Calculated properties

compound, symmetry, case, theory, result
GaIr4Si3Sr2, P-4m2, -, r2SCAN, "optical dielectric constant (real part, 633 nm) -2.5; imaginary relative permittivity (2nk) at 633 nm 17"
CrSb2Ti6, Amm2, -, AM05, theoretical band gap 0.00 eV
GaLaO6Po, P-31c, -, r2SCAN, volume per atom 14.1 Å^3/atom
Ba3CaGa4, C2/m, -, r2SCAN, magnitude of CQ(Ga) 19.2 MHz; max. NQR freq. (Ga) 9.91 MHz
Ge4O3S5, P1, -, WC, enthalpy of formation -0.73 eV/atom
InPd2Sr, R-3m, -, r2SCAN, unscreened intraband plasma energy 6.14 eV; lowest bare plasma energy over all polarisations 4.02 eV; lowest plasmon excitation energy 9.87 eV; negative of the ratio of the real to the imaginary part of the permittivity at 633 nm 0.49; solar absorptance of an opaque sample 35 %
ZB AsGa, -, N(As)–S(As), r2SCAN, "energy of the lowest-lying structure found with net charge +1 and pair distance 5.67 Å, referenced to the closest pair -0.04 eV"
C26H34Br2N2, P-1, -, r²SCAN+rVV10, elastic stiffness constant C24 4.4 GPa; elastic stiffness constant C25 -1.7 GPa; elastic stiffness constant C26 -1.1 GPa; elastic stiffness constant C34 -0.6 GPa; elastic stiffness constant C35 -1.1 GPa; elastic stiffness constant C36 1.0 GPa